Computed values

r²SCAN+rVV10 run on orthorhombic lead monosulfide in Cmcm, orthorhombic finished: electron mass within layers = 1.7 m_e, electron density of states mass = 0.94 m_e, effective density of conduction states at 300 K = 2.3e+19 per cm³, distance to the next conduction band = 2.00 eV, hole mass = 0.26 m_e, hole mass within layers = 0.18 m_e; vs experimental value: PbS (Fm-3m): hole mass 0.1 m_e (approximate)
r²SCAN+rVV10 run on monoclinic lead(II) titanate in C2/m, monoclinic finished: electron mass within layers = 0.83 m_e, electron density of states mass = 0.81 m_e, effective density of conduction states at 300 K = 1.8e+19 per cm³, distance to the next conduction band = 0.69 eV, hole mass = 2.3 m_e, hole mass within layers = 3.2 m_e
r²SCAN+rVV10 run on monoclinic Ga2AtBr in C2/m, monoclinic finished: electron mass within layers = 0.34 m_e, electron density of states mass = 0.46 m_e, effective density of conduction states at 300 K = 7.7e+18 per cm³, distance to the next conduction band = 0.17 eV, hole mass = 0.24 m_e, hole mass within layers = 0.16 m_e
r²SCAN+rVV10 run on orthorhombic Fr2LiAlAs2 in Ibam, orthorhombic finished: electron mass within layers = 0.16 m_e, electron density of states mass = 0.17 m_e, effective density of conduction states at 300 K = 1.8e+18 per cm³, distance to the next conduction band = 0.22 eV, hole mass = 2.3 m_e, hole mass within layers = 1.6 m_e
r²SCAN+rVV10 run on CaAu2GeSe4 in I222 finished: electron mass within layers = 0.39 m_e, electron density of states mass = 0.67 m_e, effective density of conduction states at 300 K = 1.4e+19 per cm³, distance to the next conduction band = 1.25 eV, hole mass = 0.61 m_e, hole mass within layers = 0.68 m_e
r²SCAN+U+rVV10 run on triclinic Ge2WF8 in P-1, triclinic finished: electron mass within layers = 12 m_e, electron density of states mass = 13 m_e, effective density of conduction states at 300 K = 1.1e+21 per cm³, distance to the next conduction band of its spin = 0.89 eV, hole mass = 31 m_e, hole mass within layers = 27 m_e
r²SCAN+U+rVV10 run on monoclinic chromous bromide in C2/m, monoclinic finished: electron mass within layers = 9.2 m_e, electron density of states mass = 13 m_e, effective density of conduction states at 300 K = 1.1e+21 per cm³, distance to the next conduction band of its spin = 0.01 eV, hole mass = 3.7 m_e, hole mass within layers = 3.8 m_e
r²SCAN+rVV10 run on triclinic C9H10N3O9Sm in P-1, triclinic finished: electron mass within layers = 7.9 m_e, electron density of states mass = 6.2 m_e, effective density of conduction states at 300 K = 3.9e+20 per cm³, distance to the next conduction band = 0.01 eV, hole mass = 9.0 m_e, hole mass within layers = 6.1 m_e